Simulation summary

| formula | space group | method | volume of the unit cell (Z = 4) [Å³] |
|---|---|---|---|
| Y₆PtS₄ | Cmcm | r2SCAN meta-GGA | 1002 |